DFT results

ZrSnO4 [P2/c] by r²SCAN -> electronic contribution to the dielectric constant from r2SCAN 4.38
Sr3Ge2Sb4 [P2_1/c] by r²SCAN -> electronic contribution to the dielectric constant from r2SCAN 11.63
HgCd4Se4S [Imm2] by r²SCAN -> electronic contribution to the dielectric constant from r2SCAN 7.18
Ag2MgGeSe4 [I-4] by r²SCAN -> electronic contribution to the dielectric constant from r2SCAN 7.11
LaAgO2 [R-3m] by r²SCAN -> electronic contribution to the dielectric constant from r2SCAN 4.48
ScAsO4 [I41/a] by r²SCAN -> electronic contribution to the dielectric constant from r2SCAN 4.24
CaHgTe2 [C2/m] by r²SCAN -> electronic contribution to the dielectric constant from r2SCAN 7.53
LiAl3GeSb2 [P3m1] by r²SCAN -> electronic contribution to the dielectric constant from r2SCAN 11.51